| formula | symmetry | method | result |
|---|---|---|---|
| Co3Ni4Pd | R-3m | r²SCAN | volume of the unit cell (hexagonal axes, 24 atoms) 270.2 Å³ |
| Ba2CaSnSe3S | Pm | r²SCAN | volume of the unit cell (Z = 1) 247.6 Å³ |
| PSnSr | P4/nmm | HSE | volume of the unit cell 171.3 Å³; number of atoms in the cell 6; volume per atom 28.55 Å³ |
| K2LiRhH6 | Fm-3m | r²SCAN | volume of the unit cell (Z = 4) 477.6 Å³ |
| O6Pb2TaZr | Fm-3m | MACE-MPA-0 (machine-learned potential) | volume of the unit cell 571.2 Å³; number of formula units Z 4 |
| LiN4Sr2Tc | P21/m | r²SCAN | volume of the unit cell (Z = 2) 235.5 Å³ |
| AlF2NSeSi | Cmcm | r2SCAN+rVV10 | volume of the unit cell 335.3 Å³; number of atoms in the cell 24 |
| ZrSi | Fm-3m | SevenNet-l3i5 (machine-learned potential) | volume of the unit cell 159.1 Å³; number of formula units Z 4 |
| K2LiP | Cmcm | PET-OMat-S (machine-learned potential) | volume of the unit cell 464.6 Å³; number of atoms in the cell 16 |
| CoPSc2 | Amm2 | r2SCAN+rVV10 | volume of the unit cell 130.4 Å³; number of formula units Z 2 |
| Si2GeSn | P3m1 | GFN1-xTB (tight binding) | volume of the unit cell 98.20 Å³; number of formula units Z 1 |
| Fe2Ir4ScZn | P4/mmm | r²SCAN | volume of the unit cell (Z = 1) 113.9 Å³ |